Calculated properties

Calculations on Zn₂Sn₂HgTe₅ (P1) with PBEsol yield a cell volume of 298.6 Å³, a number of atoms in the cell of 10 and a volume per atom of 29.86 Å³.

Calculations on copper(I) azide (CuN₃) (I4₁/amd) with r2SCAN+rVV10 yield a volume of the conventional unit cell of 364.2 Å³, a number of formula units Z of 8 and a volume per atom of 11.38 Å³.

Calculations on CuInO (I4/mmm) with r2SCAN yield a cell volume of 389.8 Å³, a number of formula units Z of 8 and a volume per atom of 16.24 Å³.

With r2SCAN, we obtain for LaFe₂Ga₂C (P4/mmm) a cell volume of 91.68 Å³ and a number of atoms in the cell of 6.

With PBEsol, we obtain for SrTi₂B₂O₇ (R32) a unit cell volume (hexagonal axes) of 562.3 Å³ and a number of formula units Z of 3.

With PET-OMat-S (machine-learned potential), we obtain for InGaAlP₃ (P3m1) a volume of the conventional unit cell of 135.9 Å³ and a number of formula units Z of 1.

With HSE06, we obtain for BaSrZnP₂ (Cmc2₁) a cell volume (20 atoms) of 539.0 Å³ and a volume per atom of 26.95 Å³.

Calculations on Ni₂InSn (P-6m2) with PBEsol yield a conventional cell volume of 67.50 Å³ and a number of formula units Z of 1.